First-principles data

Task: estimate the SOGGA result for Bi3Sb2S (C2/m).
Answer: unit cell volume 342.0 Å³ and number of formula units Z 2

Q: What does DFT-PBE give for rhombohedral BiCo3O8 (R-3m, #166)?
A: The unit cell volume (hexagonal axes, 36 atoms) is 443.4 Å³.

Task: estimate the DFT-PBE result for rhombohedral AlLuO3 (R3m, #160).
Answer: unit cell volume (hexagonal axes) 174.4 Å³ and number of formula units Z 3

Q: What does PET-OMAD-S (machine-learned potential) give for hexagonal GaPt2La (P6_3/mmc, #194)?
A: The unit cell volume is 163.8 Å³, the number of formula units Z is 2 and the volume per atom is 20.48 Å³.

Task: estimate the DFT-r2SCAN result for monoclinic NbScSe4 (P2/m, #10).
Answer: unit cell volume 148.3 Å³ and number of atoms in the cell 6

Task: estimate the DFT-PBEsol result for ZrMoGa3 (C2/c).
Answer: unit cell volume (Z = 8) 654.8 Å³

Task: estimate the MACE-MPA-0 (machine-learned potential) result for rhombohedral TmCsO2 (R-3m, #166).
Answer: unit cell volume (hexagonal axes, 12 atoms) 219.7 Å³ and volume per atom 18.31 Å³

Q: What does DFT-r2SCAN give for monoclinic Mg3Sr2O5 (C2/m, #12)?
A: The unit cell volume is 1016 Å³ and the number of formula units Z is 8.

Q: What does DFT-r2SCAN give for tetragonal In4ZnCoSr (P4/mmm, #123)?
A: The unit cell volume is 161.0 Å³ and the number of atoms in the cell is 7.

Q: What does r2SCAN+D3(BJ) give for rhombohedral BiSbSe2Te (R-3m, #166)?
A: The unit cell volume (hexagonal axes, 30 atoms) is 893.2 Å³ and the volume per atom is 29.77 Å³.

Q: What does DFT-r2SCAN give for cubic MnUBa2O6 (Fm-3m, #225)?
A: The unit cell volume is 604.8 Å³ and the number of atoms in the cell is 40.

Q: What does r2SCAN+D4 give for tetragonal TiHfTe (P4/nmm, #129)?
A: The unit cell volume (Z = 2) is 140.1 Å³ and the volume per atom is 23.35 Å³.

Task: estimate the DFT-r2SCAN result for KNa3Li(CN2)2(N3) (C2/m).
Answer: unit cell volume (28 atoms) 356.4 Å³

Q: What does r2SCAN+rVV10 give for monoclinic Sr3Si2As4 (C2/c, #15)?
A: The unit cell volume is 962.3 Å³ and the number of formula units Z is 4.

Task: estimate the vdW-DF2 result for tetragonal SiWO5 (I4mm, #107).
Answer: unit cell volume (Z = 2) 217.1 Å³ and volume per atom 15.51 Å³

Q: What does rev-vdW-DF2 give for trigonal Nb2WS4Se2 (P3m1, #156)?
A: The unit cell volume (9 atoms) is 182.5 Å³ and the volume per atom is 20.28 Å³.

Q: What does AM05 give for orthorhombic Zn2MgO3 (F222, #22)?
A: The unit cell volume is 287.2 Å³, the number of formula units Z is 4 and the volume per atom is 11.97 Å³.

Q: What does DFT-r2SCAN give for PbSi7C8 (Pm)?
A: The unit cell volume (16 atoms) is 178.9 Å³.

Q: What does DFT-PBE give for tetragonal Os2SrP2 (I4/mmm, #139)?
A: The unit cell volume is 189.0 Å³ and the number of formula units Z is 2.

Task: estimate the DFT-r2SCAN result for trigonal Hf4Mg2N (P-3m1, #164).
Answer: unit cell volume 136.2 Å³ and number of formula units Z 1

Q: What does r2SCAN+rVV10 give for K2MgCl4 (I4/mmm)?
A: The unit cell volume is 371.6 Å³ and the number of formula units Z is 2.

Task: estimate the DFT-r2SCAN result for ZrNb4N5 (C2/m).
Answer: unit cell volume 221.1 Å³, number of atoms in the cell 20 and volume per atom 11.06 Å³

Q: What does DFT-r2SCAN give for wurtzite BP (P6_3mc, #186)?
A: The unit cell volume is 46.77 Å³ and the number of atoms in the cell is 4.

Q: What does PET-OMat-S (machine-learned potential) give for TaP (Fdd2)?
A: The unit cell volume (16 atoms) is 254.9 Å³.